We ran r²SCAN on Ta2VN5 in Cmcm, No. 63 and found that its calculated density is 8.22 g/cm3, its decomposition energy (negative if stable) is 171 meV per atom and its cohesive energy per atom is 6.58 eV/atom.
We ran r²SCAN+rVV10 on amorphous 66.7SiO2-33.3PbO (mol%) (remark: a learned potential made the glass) and found that its mass density (ρ) is 4.50 g/cm3.
When half-Heusler MgAuSn in F-43m is calculated with r²SCAN, the calculated density is 8.47 g/cm3, the decomposition energy (negative if stable) is -61 meV per atom, the cohesive energy per atom is 3.25 eV/atom and the density of states at the Fermi energy is 0.33 per eV per atom.
We ran r²SCAN on FeNiSiP5 in C2/m, No. 12 and found that its calculated density is 4.19 g/cm3 and its cohesive energy per atom is 4.17 eV/atom.
We ran r²SCAN on Cs3Ag3Bi2 in R-3m, No. 166 and found that its calculated density is 6.06 g/cm3, its decomposition energy (negative if stable) is 1 meV per atom and its cohesive energy per atom is 2.25 eV/atom.
When Na3Ga3SiSe8 in P4/nbm, No. 125 is calculated with r²SCAN, the calculated density is 4.15 g/cm3, the decomposition energy (negative if stable) is 9 meV per atom and the cohesive energy per atom is 3.37 eV/atom.
When Mg2Pd2Sn in Immm is calculated with r²SCAN, the calculated density is 6.758 g/cm3, the average nearest-neighbor distance is 2.691 Å, the lattice parameter along the a axis is 4.390 Å, the unit cell dimension b is 5.605 Å, the lattice parameter c is 7.593 Å and the mean distance d_avg of the 4 nearest atoms from the Sn site is 2.643 Å.
We ran r²SCAN on MgGa6Al in P4/mmm, No. 123 (at 7.5 GPa) and found that its calculated density is 6.152 g/cm3 and its relative change in volume ΔV/V0 is -9.191 %.
When amorphous (SiO2)0.75(Al2O3)0.19(CaO)0.06 is calculated with r²SCAN+rVV10 (remark: a learned potential made the glass), the mass density (ρ) is 2.381 g/cm3, the Young's modulus E is 73.823 GPa, the average cation coordination number is 4.124, the average bond length is 1.729 Å and the formation energy per atom is -3.034 eV/atom.
When In7Si2 in Cmcm is calculated with r²SCAN, the calculated density is 6.30 g/cm3, the cohesive energy per atom is 2.87 eV/atom and the density of states at the Fermi energy is 0.36 per eV per atom.
We ran r²SCAN on amorphous Zr54Cu46 (remark: a learned potential made the glass) and found that its mass density (ρ) is 7.30 g/cm3.
We ran r²SCAN on MnFe6Co2 in C2/m, No. 12 and found that its calculated density is 7.99 g/cm3, its decomposition energy (negative if stable) is 82 meV per atom, its cohesive energy per atom is 4.56 eV/atom and its density of states at the Fermi energy is 0.64 per eV per atom.
We ran r²SCAN on Mo2AlSi3 in P3112 and found that its calculated density is 6.12 g/cm3, its decomposition energy (negative if stable) is 0 meV per atom, its cohesive energy per atom is 5.26 eV/atom and its density of states at the Fermi energy is 0.30 per eV per atom.
We ran r²SCAN+rVV10 on La4Bi3 in I4/mmm, No. 139 and found that its calculated density is 7.89 g/cm3, its decomposition energy (negative if stable) is 11 meV per atom, its cohesive energy per atom is 4.62 eV/atom and its density of states at the Fermi energy is 0.49 per eV per atom.
When PrMnO4 in I41/amd is calculated with r²SCAN, the calculated density is 4.94 g/cm3 and the decomposition energy (negative if stable) is -42 meV per atom.
When Ba(ClO4)2 in Fddd, No. 70 is calculated with r²SCAN+rVV10, the calculated density is 3.75 g/cm3, the decomposition energy (negative if stable) is 57 meV per atom and the cohesive energy per atom is 3.33 eV/atom. In the lab, Ba(ClO4)2 (hexagonal) shows a density of 3.681 g/cm³ (298 K).